DFT results

Task: estimate the PET-MAD-S 1.6 (machine-learned potential) result for ordered Ge5Sn1.5Si0.5C [Cm].
Answer: cell volume per atom 21 Å³ per atom

Task: estimate the r²SCAN+rVV10 result for Na3MgIn3Br8 [R-3m].
Answer: calculated Eg^dir 2.97 eV

Q: What does r²SCAN+U give for Li2CrCl4 [C2/m]?
A: The square root of the a-axis mean-square displacement of Li at 298 K is 0.224 Å, the root mean square displacement (RMSD) of Li along the crystallographic b axis at 298 K is 0.166 Å, the u_rms of Li along c at 298 K is 0.217 Å, the square root of the a-axis mean-square displacement of Cr at 298 K is 0.135 Å, the root mean square displacement (RMSD) of Cr along the crystallographic b axis at 298 K is 0.109 Å and the u_rms of Cr along c at 298 K is 0.125 Å.

Task: estimate the r²SCAN+rVV10 result for Cu2MgSnTe4 [Pmn21].
Answer: nearest-neighbour bond length d(Cu–Te) 2.56 Å, nearest-neighbour bond length d(Mg–Te) 2.78 Å and nearest-neighbour bond length d(Sn–Te) 2.79 Å

Q: What does r²SCAN with HSE06 band edges give for a native P interstitial (P(i)) in CuMgP [Pnma] (in the growth environment that most promotes this defect)?
A: The energy of defect formation with the Fermi level at the gap centre is 3.07 eV.

Task: estimate the r²SCAN+rVV10 result for the random-alloy phase of Cd0.875Ag0.125S [P63mc].
Answer: alloy formation energy relative to the end members 23.1 meV/atom, interaction parameter Ω 0.422 eV per shared site, ρ 4.83 g/cc and volume in excess of the Vegard's law prediction 0.3 %

Task: estimate the DFT-r2SCAN result for AgAlGa2Sc4 [R-3m].
Answer: nearest-neighbour bond length d(Sc–Ga) 2.89 Å, nearest-neighbour bond length d(Sc–Ag) 2.92 Å and nearest-neighbour bond length d(Sc–Al) 2.92 Å

Task: estimate the LAK result for AgCa2Cl6Li [R3] (at p = 0.5 GPa).
Answer: median optical transition energy 9.960 eV